Simulation summary

Calculations on pyroxene CaGe2O6Zn with DFT-r2SCAN yield a Zn 3d electron count per atom (filled states) of 9.9, an occupied Zn 3d band center relative to the valence band maximum of -3.65 eV, a Ge 4s electron count per atom (filled states) of 0.5, an occupied Ge 4s band center relative to the valence band maximum of -7.42 eV, a Ge 4p electron count per atom (filled states) of 1.0 and an occupied Ge 4p band center relative to the valence band maximum of -4.35 eV.
With DFT-r2SCAN, we obtain for NaIn5S8 in F-43m an In 5s electron count per atom (filled states) of 0.9, an occupied In 5s band center relative to the valence band maximum of -5.48 eV, an In 5p electron count per atom (filled states) of 1.5, a S 3p electron count per atom (filled states) of 4.7 and an occupied S 3p band center relative to the valence band maximum of -1.74 eV.
With DFT-r2SCAN, we obtain for Cu2MgNi in I4/mmm a Ni 3d electron count per atom (filled states) of 9.1, an occupied Ni 3d band center relative to the Fermi level of -1.34 eV, a Cu 3d electron count per atom (filled states) of 9.8 and an occupied Cu 3d band center relative to the Fermi level of -3.09 eV.
Calculations on Ni4Sr5Zn in C2/m with DFT-r2SCAN yield a Ni 3d electron count per atom (filled states) of 9.1, an occupied Ni 3d band center relative to the Fermi level of -1.52 eV, a Zn 3d electron count per atom (filled states) of 10 and an occupied Zn 3d band center relative to the Fermi level of -7.28 eV.
Calculations on B4CuO10Sc2 in P2_1/c with r²SCAN+U yield an O 2p electron count per atom (filled states) of 4.9 and an occupied O 2p band center relative to the valence band maximum of -3.54 eV.
With r²SCAN+rVV10, we obtain for wurtzite MgTe in P63mc a Te 5s electron count per atom (filled states) of 1.9, an occupied Te 5s band center relative to the valence band maximum of -9.89 eV, a Te 5p electron count per atom (filled states) of 5.3 and an occupied Te 5p band center relative to the valence band maximum of -1.41 eV.
With r²SCAN+rVV10, we obtain for Rb5CmO4 in Pmmn an O 2p electron count per atom (filled states) of 5.1 and an occupied O 2p band center relative to the valence band maximum of -1.54 eV.
With DFT-r2SCAN, we obtain for Pd7ZnSb2Te2 in I4/mmm a Sb 5p electron count per atom (filled states) of 3.2, an occupied Sb 5p band center relative to the Fermi level of -3.28 eV, a Te 5s electron count per atom (filled states) of 1.8, an occupied Te 5s band center relative to the Fermi level of -11.58 eV, a Te 5p electron count per atom (filled states) of 4.1 and an occupied Te 5p band center relative to the Fermi level of -3.37 eV.